With WC, we obtain for Fe2Pt3 (I4/mmm) (remark: another spin order may be lower) a total spin moment of 6.83 μB/formula unit.